When CsHf3SnBi4 in P6/mmm (spin-orbit: if heavy) is calculated with Ziman's formula (on r²SCAN's electron-phonon coupling, with PBEsol's spin-orbit correction), the phonon-limited TCR at 300 K (r2SCAN, including any SOC correction) is 0.340 % per K. We ran Ziman's formula (on r²SCAN's electron-phonon coupling, with PBEsol's spin-orbit correction) on SrPtCd in Pnma and found that its phonon-limited TCR at 300 K (r2SCAN, including any SOC correction) is 0.344 % per K. We ran Ziman's formula (on r²SCAN's electron-phonon coupling, with PBEsol's spin-orbit correction) on TaAl2 in I4_1/amd (spin-orbit: if heavy) and found that its phonon-limited TCR at 300 K (r2SCAN, including any SOC correction) is 0.373 % per K.